Calculated properties

compound	space group	functional	result
UCoP2	P4/nmm	DFT-r2SCAN	unscreened Drude ħω_p 3.27 eV; unscreened plasma energy (minimum over polarisation directions) 1.30 eV; lowest plasmon energy ħω_pl 18.19 eV; total solar absorptance of an opaque surface 46 %; fraction of daylight transmitted by a 10-nm-thick film 24 %; spectral width of the hyperbolic regime 0.00 eV
TbNiZn	P-62m, no. 189	DFT-r2SCAN	unscreened Drude ħω_p 3.86 eV; unscreened plasma energy (minimum over polarisation directions) 3.29 eV; lowest plasmon energy ħω_pl 14.33 eV; localized surface plasmon resonance quality factor −ε_1/ε_2 at 633 nm 0.20; total solar absorptance of an opaque surface 36 %; fraction of daylight transmitted by a 10-nm-thick film 25 %
Ba2MgAg4In3	P-4m2, no. 115	DFT-r2SCAN	unscreened Drude ħω_p 4.03 eV; unscreened plasma energy (minimum over polarisation directions) 3.71 eV; lowest plasmon energy ħω_pl 8.82 eV; localized surface plasmon resonance quality factor −ε_1/ε_2 at 633 nm 0.72; total solar absorptance of an opaque surface 33 %; fraction of daylight transmitted by a 10-nm-thick film 34 %
MgPd8Te2	C2/m, no. 12	DFT-r2SCAN	unscreened Drude ħω_p 3.62 eV; unscreened plasma energy (minimum over polarisation directions) 2.80 eV; localized surface plasmon resonance quality factor −ε_1/ε_2 at 633 nm 0.20; total solar absorptance of an opaque surface 38 %; fraction of daylight transmitted by a 10-nm-thick film 23 %; spectral width of the hyperbolic regime 0.00 eV
Heusler DyAg2In	-	DFT-r2SCAN	unscreened Drude ħω_p 4.93 eV; lowest plasmon energy ħω_pl 11.81 eV; total solar absorptance of an opaque surface 43 %; fraction of daylight transmitted by a 10-nm-thick film 24 %; average interband ε₂ between 800 and 2500 nm 20
Cs4KMg3F12	Im-3m	DFT-r2SCAN	unscreened Drude ħω_p 0.61 eV; lowest plasmon energy ħω_pl 0.78 eV; photon-energy span of the clear window above the plasmon 9.20 eV; total solar absorptance of an opaque surface 94 %; fraction of daylight transmitted by a 10-nm-thick film 99 %; average interband ε₂ between 800 and 2500 nm 0.47
Y2ScSe3	Immm, no. 71	DFT-r2SCAN	unscreened Drude ħω_p 5.70 eV; unscreened plasma energy (minimum over polarisation directions) 5.28 eV; lowest plasmon energy ħω_pl 2.69 eV; photon-energy span of the clear window above the plasmon 0.00 eV; localized surface plasmon resonance quality factor −ε_1/ε_2 at 633 nm 1.5; total solar absorptance of an opaque surface 34 %
ordered Zr0.75Ti0.25	P6_3/mmc, no. 194	DFT-r2SCAN	unscreened Drude ħω_p 3.74 eV; lowest plasmon energy ħω_pl 9.54 eV; localized surface plasmon resonance quality factor −ε_1/ε_2 at 633 nm 0.07; total solar absorptance of an opaque surface 37 %; fraction of daylight transmitted by a 10-nm-thick film 15 %; spectral width of the hyperbolic regime 0.00 eV
TbZnSn	P6_3/mmc, no. 194	DFT-r2SCAN	unscreened Drude ħω_p 2.32 eV; unscreened plasma energy (minimum over polarisation directions) 1.66 eV; lowest plasmon energy ħω_pl 13.78 eV; total solar absorptance of an opaque surface 48 %; fraction of daylight transmitted by a 10-nm-thick film 21 %; spectral width of the hyperbolic regime 0.04 eV
BaPd9Ge2	I41/amd	DFT-r2SCAN	unscreened Drude ħω_p 2.86 eV; unscreened plasma energy (minimum over polarisation directions) 2.80 eV; localized surface plasmon resonance quality factor −ε_1/ε_2 at 633 nm 0.23; total solar absorptance of an opaque surface 38 %; fraction of daylight transmitted by a 10-nm-thick film 22 %; spectral width of the hyperbolic regime 0.00 eV
SrPtSn2	Immm, no. 71	DFT-r2SCAN	unscreened Drude ħω_p 3.28 eV; unscreened plasma energy (minimum over polarisation directions) 2.09 eV; lowest plasmon energy ħω_pl 12.44 eV; localized surface plasmon resonance quality factor −ε_1/ε_2 at 633 nm 0.02; total solar absorptance of an opaque surface 47 %; fraction of daylight transmitted by a 10-nm-thick film 33 %
Hf3Rh5	Cmmm, no. 65	DFT-r2SCAN	unscreened Drude ħω_p 3.42 eV; unscreened plasma energy (minimum over polarisation directions) 3.30 eV; lowest plasmon energy ħω_pl 10.79 eV; total solar absorptance of an opaque surface 44 %; fraction of daylight transmitted by a 10-nm-thick film 23 %; spectral width of the hyperbolic regime 0.00 eV
Ni3Pt	I4/mmm, no. 139	DFT-r2SCAN	unscreened Drude ħω_p 5.97 eV; unscreened plasma energy (minimum over polarisation directions) 5.74 eV; localized surface plasmon resonance quality factor −ε_1/ε_2 at 633 nm 0.60; total solar absorptance of an opaque surface 27 %; fraction of daylight transmitted by a 10-nm-thick film 17 %; spectral width of the hyperbolic regime 0.00 eV
Sc2AgAu	Fm-3m, no. 225	DFT-r2SCAN	unscreened Drude ħω_p 4.78 eV; lowest plasmon energy ħω_pl 11.24 eV; localized surface plasmon resonance quality factor −ε_1/ε_2 at 633 nm 0.42; total solar absorptance of an opaque surface 42 %; fraction of daylight transmitted by a 10-nm-thick film 58 %; average interband ε₂ between 800 and 2500 nm 16
Y3ZnGa3Ge2	P-62m, no. 189	DFT-r2SCAN	unscreened Drude ħω_p 2.90 eV; lowest plasmon energy ħω_pl 14.68 eV; total solar absorptance of an opaque surface 41 %; fraction of daylight transmitted by a 10-nm-thick film 17 %; spectral width of the hyperbolic regime 0.00 eV; average interband ε₂ between 800 and 2500 nm 38
Rh2IrPt2	Immm, no. 71	DFT-r2SCAN	unscreened Drude ħω_p 7.43 eV; unscreened plasma energy (minimum over polarisation directions) 6.79 eV; localized surface plasmon resonance quality factor −ε_1/ε_2 at 633 nm 1.1; total solar absorptance of an opaque surface 17 %; fraction of daylight transmitted by a 10-nm-thick film 11 %; spectral width of the hyperbolic regime 0.00 eV
MgIn2Sn2	P4/mbm, no. 127	DFT-r2SCAN	unscreened Drude ħω_p 6.20 eV; unscreened plasma energy (minimum over polarisation directions) 5.86 eV; lowest plasmon energy ħω_pl 12.01 eV; localized surface plasmon resonance quality factor −ε_1/ε_2 at 633 nm 0.98; total solar absorptance of an opaque surface 20 %; fraction of daylight transmitted by a 10-nm-thick film 13 %
Y2Ir3AuGe4	P-4m2, no. 115	DFT-r2SCAN	unscreened Drude ħω_p 4.25 eV; unscreened plasma energy (minimum over polarisation directions) 2.20 eV; lowest plasmon energy ħω_pl 18.12 eV; localized surface plasmon resonance quality factor −ε_1/ε_2 at 633 nm 0.44; total solar absorptance of an opaque surface 42 %; fraction of daylight transmitted by a 10-nm-thick film 42 %
SrAu4GaAl8	P4mm, no. 99	DFT-r2SCAN	unscreened Drude ħω_p 5.09 eV; unscreened plasma energy (minimum over polarisation directions) 3.05 eV; lowest plasmon energy ħω_pl 14.45 eV; localized surface plasmon resonance quality factor −ε_1/ε_2 at 633 nm 0.50; total solar absorptance of an opaque surface 36 %; fraction of daylight transmitted by a 10-nm-thick film 47 %
Hf5NiSb3	P6_3/mcm, no. 193	DFT-r2SCAN	unscreened Drude ħω_p 3.27 eV; unscreened plasma energy (minimum over polarisation directions) 2.33 eV; lowest plasmon energy ħω_pl 18.87 eV; total solar absorptance of an opaque surface 45 %; fraction of daylight transmitted by a 10-nm-thick film 23 %; spectral width of the hyperbolic regime 0.00 eV
BaTaS3	Pnma, no. 62	DFT-r2SCAN	unscreened Drude ħω_p 4.20 eV; lowest plasmon energy ħω_pl 1.46 eV; photon-energy span of the clear window above the plasmon 0.54 eV; total solar absorptance of an opaque surface 60 %; fraction of daylight transmitted by a 10-nm-thick film 75 %; spectral width of the hyperbolic regime 0.00 eV
Au6InSn	I4/mmm	DFT-r2SCAN	unscreened Drude ħω_p 7.07 eV; unscreened plasma energy (minimum over polarisation directions) 6.88 eV; lowest plasmon energy ħω_pl 9.98 eV; localized surface plasmon resonance quality factor −ε_1/ε_2 at 633 nm 1.1; total solar absorptance of an opaque surface 26 %; fraction of daylight transmitted by a 10-nm-thick film 27 %
DyNiIn	P-62m, no. 189	DFT-r2SCAN	unscreened Drude ħω_p 3.74 eV; unscreened plasma energy (minimum over polarisation directions) 3.04 eV; lowest plasmon energy ħω_pl 13.91 eV; total solar absorptance of an opaque surface 44 %; fraction of daylight transmitted by a 10-nm-thick film 22 %; spectral width of the hyperbolic regime 0.00 eV
V2Ni6Pt	C2/m, no. 12	DFT-r2SCAN	unscreened Drude ħω_p 2.95 eV; unscreened plasma energy (minimum over polarisation directions) 2.46 eV; lowest plasmon energy ħω_pl 11.61 eV; localized surface plasmon resonance quality factor −ε_1/ε_2 at 633 nm 0.16; total solar absorptance of an opaque surface 32 %; fraction of daylight transmitted by a 10-nm-thick film 9 %